DFT results

crystal, symmetry, theory, cell volume V [Å³], number of formula units Z, volume per atom [Å³]
Mg2SnSiN4, I-42m, r²SCAN+rVV10, 192.0, 2, 12.00